Calculated properties

Q: What does SCAN give for Hf2MoCu [Fm-3m]?
A: The unit cell volume is 274.3 Å³ and the number of atoms in the cell is 16.

Q: What does r2SCAN-L give for CsCl-type OsAl?
A: The volume of the unit cell (2 atoms) is 27.16 Å³.

Task: estimate the HSE result for Sc2ZnAl3 [R-3m].
Answer: conventional cell volume (hexagonal axes) 320.2 Å³ and number of atoms in the cell 18

Q: What does GGA-PBE give for Co2ZrSi2 [I4/mmm]?
A: The unit cell volume (Z = 2) is 136.0 Å³.

Q: What does r²SCAN give for Cd2Si3Se6S2 [P2]?
A: The cell volume V (13 atoms) is 339.2 Å³.

Task: estimate the LDA result for MnAu [Pm-3m] (remark: not the ground state).
Answer: unit cell volume (Z = 1) 30.11 Å³

Task: estimate the HSE result for Cd4BeS5 [I-4].
Answer: cell volume V (Z = 2) 453.6 Å³

Q: What does GGA-PBE give for gamma′-Fe4N?
A: The cell volume V is 54.45 Å³ and the number of atoms in the cell is 5.

Q: What does GGA-PBEsol give for Na5PO4Te [P4/nmm]?
A: The volume of the conventional unit cell is 416.1 Å³ and the number of formula units Z is 2.

Q: What does PBE+D3(BJ) give for GaAlO3 [R3c]?
A: The volume of the conventional unit cell (hexagonal axes, 30 atoms) is 276.2 Å³ and the volume per atom is 9.206 Å³.

Q: What does MACE-MPA-0 (machine-learned potential) give for Y2AuZn [Pmma]?
A: The unit cell volume (8 atoms) is 186.2 Å³.

Task: estimate the GGA-PBE result for ReMoO5 [Cc].
Answer: unit cell volume 329.3 Å³ and number of atoms in the cell 28

Q: What does r²SCAN give for MnIr2Ni6 [P-1] (remark: not the ground state)?
A: The unit cell volume is 106.4 Å³ and the number of atoms in the cell is 9.

Task: estimate the r²SCAN result for SnIn2GeN4 [I-42m].
Answer: unit cell volume (16 atoms) 241.4 Å³

Q: What does GGA-PBEsol give for Pd3PtSi8 [C2/m]?
A: The volume of the conventional unit cell is 374.4 Å³ and the number of formula units Z is 2.

Task: estimate the SevenNet-l3i5 (machine-learned potential) result for rorisite (CaFCl) [P4/nmm].
Answer: unit cell volume 106.7 Å³, number of atoms in the cell 6 and volume per atom 17.78 Å³

Q: What does GGA-PBEsol give for Ti2MnAu9 [P4/mmm]?
A: The conventional cell volume (Z = 1) is 201.5 Å³.

Task: estimate the HISS result for Li3YSc2S3Te3 [P31m].
Answer: unit cell volume (Z = 1) 295.7 Å³

Task: estimate the r2SCAN+rVV10 result for V9Ir [C2/m].
Answer: unit-cell volume 262.5 Å³, number of formula units Z 2 and volume per atom 13.13 Å³

Task: estimate the PBEsol+D3(BJ) result for BaSrPCl [R3m].
Answer: unit cell volume (hexagonal axes) 362.5 Å³ and number of formula units Z 3

Q: What does HSE give for Hf4Zr3GeO16 [P-4m2]?
A: The unit cell volume (Z = 1) is 261.4 Å³.

Q: What does MACE-MPA-0 (machine-learned potential) give for BaBi2Ga2O7 [R32]?
A: The cell volume V (hexagonal axes, 36 atoms) is 700.3 Å³ and the volume per atom is 19.45 Å³.

Q: What does r²SCAN give for Li6CTe [P-6m2]?
A: The volume of the unit cell is 122.4 Å³ and the number of formula units Z is 1.

Q: What does GAM give for SbInO3 [Pnma]?
A: The unit-cell volume is 287.2 Å³ and the number of formula units Z is 4.

Task: estimate the PET-OMat-S (machine-learned potential) result for InTl2GaSe4 [P2/m].
Answer: unit cell volume 215.0 Å³ and number of atoms in the cell 8

Q: What does PET-OMat-S (machine-learned potential) give for TaAl5C4Si2 [P-3m1]?
A: The volume of the conventional unit cell (12 atoms) is 146.6 Å³.

Task: estimate the r²SCAN result for Hg6Si3Te11 [P1].
Answer: unit cell volume (Z = 1) 688.2 Å³

Q: What does r2SCAN+SOC give for TiMoRuPt [Ama2]?
A: The unit-cell volume (Z = 4) is 240.8 Å³.

Task: estimate the HSE result for In2Al3GaAs4Sb2 [Cm].
Answer: unit cell volume (Z = 2) 641.8 Å³

Q: What does r2SCAN+D3(BJ) give for NbOI3 [C2/m]?
A: The cell volume V (Z = 4) is 627.0 Å³ and the volume per atom is 31.35 Å³.

Q: What does GGA-PBE give for TiVSi4 [P21/m]?
A: The volume of the conventional unit cell is 165.6 Å³ and the number of atoms in the cell is 12.

Task: estimate the GGA-PBEsol result for Ag4Bi3Sb [P-6m2].
Answer: unit cell volume 194.7 Å³, number of formula units Z 1 and volume per atom 24.33 Å³